DFT results

TlHP2O7 (P21/c, #14) by r2SCAN meta-GGA → ω_max 3432 cm^-1, zone-center wavenumber ν_LO of the highest longitudinal mode 3432 cm^-1, DOS-weighted average phonon frequency ω_av 592 cm^-1, equivalent Debye temperature for the first phonon frequency moment 1135 K, width of the largest phonon bandgap 2148 cm^-1, zero-point vibrational energy 110.0 meV/atom
Li(NH3)B3H8 (Cc), holes by r2SCAN with spin–orbit coupling (remark: The holes are so heavy that they may hop rather than move in bands, which the calculation assumes) → Seebeck coefficient (1e+18 cm⁻³ doping, 600 K) 797 uV/K, Seebeck coefficient (1e+19 cm⁻³ doping, 600 K) 598 uV/K, Seebeck coefficient (1e+20 cm⁻³ doping, 600 K) 400 uV/K, Seebeck coefficient (1e+21 cm⁻³ doping, 600 K) 198 uV/K
Mg3MnTe4 (P-4m2, #115) by Boltzmann equation in r2SCAN (remark: without scattering by spins) → lattice thermal conductivity anisotropy ratio κ_max/κ_min at 300 K (BTE, r2SCAN) 1.02, lattice thermal conductivity along the least conductive direction at 300 K (BTE, r2SCAN) 12.02 W/(m K), r²SCAN-calculated mean κ_ph at 300 K 12.2 W/(m K)
FePtAl2 (Fm-3m) by r2SCAN with spin–orbit coupling → magnetocrystalline anisotropy constant 7.27 MJ/m³, MCA energy 2.4 meV per magnetic atom
cupric sulfate (C2/c, #15), at T = 600 K by r2SCAN meta-GGA → wavenumber below which vibrational modes carry 50% of the heat current 52 cm^-1, wavenumber below which vibrational modes carry 90% of the heat current 226 cm^-1
amorphous Al68Si32 oxide by r2SCAN+rVV10 (remark: a learned potential made the glass) → harmonic lattice specific heat C_V at 500 K 1.00 kJ/(kg K), harmonic lattice specific heat C_V at 600 K 1.06 kJ/(kg K)
LiPdCd (P3m1, #156) by r2SCAN meta-GGA → plasma frequency ω_p 6.35 eV, RMS Fermi velocity 9.54 ×10⁵ m/s, bulk resistivity × electron mean free path 12.2 ×10⁻¹⁶ Ω m², smallest principal plasma frequency 6.09 eV, largest principal value of ω_p 6.47 eV, figure of merit ρλ along the optimal transport axis 11.6 ×10⁻¹⁶ Ω m²
NiRu3Sb12 (R-3, #148) by r2SCAN+rVV10 → number of 3d electrons per nickel atom in filled states 8.9, centre of gravity of the occupied Ni 3d states with respect to the Fermi energy -2.11 eV, number of 4d electrons per ruthenium atom in filled states 7.7, centre of gravity of the occupied Ru 4d states with respect to the Fermi energy -1.85 eV, number of 5s electrons per antimony atom in filled states 1.7, centre of gravity of the occupied Sb 5s states with respect to the Fermi energy -8.99 eV